First-principles data

1. Pd4Pt5Al4 [I4/m]: r²SCAN V/N 15 Å3/atom